DFT results

Formula, Space group, Functional, Result
ScMnC₂, P4/nmm, PBEsol+DMFT, electronic heat capacity coefficient γ 15.968 mJ/(mol K²)
Cs₃Er₂Br₉, R-3c, r2SCAN+rVV10, isochoric heat capacity (50 K) 220 J/(mol K); isochoric heat capacity (100 K) 298 J/(mol K); isochoric heat capacity (200 K) 335 J/(mol K); isochoric heat capacity (298 K) 342 J/(mol K); isochoric heat capacity (600 K) 347 J/(mol K); isochoric heat capacity (1000 K) 349 J/(mol K)